crystal; symmetry; theory; remark; result
Li2BaMg2Si2; R-3m, No. 166; r²SCAN+rVV10; -; unit cell volume (hexagonal axes, 21 atoms) 469.1 Å³
HfGeO4; I41/a; SevenNet-0 (machine-learned potential); -; "unit cell volume 252.8 Å³; number of atoms in the cell 24"
Li3TaO4; I-43m, No. 217; HSE06; -; "volume of the unit cell 594.6 Å³; number of formula units Z 8"
SrMg2Cu3As3; P4/nmm, No. 129; HSE06; -; unit cell volume (Z = 2) 333.9 Å³
TiTaNb2C4; P4mm, No. 99; PBEsol; -; "cell volume 85.99 Å³; number of formula units Z 1"
LaIrP; I4_1md, No. 109; PBEsol; -; "conventional cell volume (Z = 4) 241.0 Å³; volume per atom 20.09 Å³"
Sr2N; R-3m, No. 166; optB88-vdW; -; conventional cell volume (hexagonal axes, Z = 3) 262.2 Å³
RbScMo2O8; P-3m1, No. 164; r2SCAN; -; "conventional cell volume 220.9 Å³; number of formula units Z 1"
Mg2Ta2Ti; I4/mmm, No. 139; PBEsol; -; "unit cell volume 184.7 Å³; number of atoms in the cell 10; volume per atom 18.47 Å³"
Sr3Mg2As4; C2/m, No. 12; PBEsol; -; "unit cell volume 466.6 Å³; number of formula units Z 2"
LiCoFeO3; C2; rigid-ion Morse (force field); doubtful; "volume of the unit cell 211.0 Å³; number of atoms in the cell 24"
TiTaC2; C2/m; r2SCAN; -; "volume of the unit cell 171.0 Å³; number of atoms in the cell 16"
YSi2NbO8; I-4m2, No. 119; PBEsol; -; "unit cell volume (Z = 2) 264.4 Å³; volume per atom 11.01 Å³"
ScGa3B3; R3m, No. 160; PBEsol; -; "unit cell volume (hexagonal axes) 343.6 Å³; number of formula units Z 3"
Ba2Pt3AuSn4; P-4m2, No. 115; HSEsol+SOC; -; "cell volume 237.1 Å³; number of formula units Z 1"
BaWSb2; I4/mmm, No. 139; SevenNet-l3i5 (machine-learned potential); -; "cell volume V 492.1 Å³; number of atoms in the cell 16; volume per atom 30.76 Å³"